formula, space group, functional, unit cell volume (40 atoms) [Å³]
Ba2TiMoO6, Fm-3m, optB88-vdW, 527.3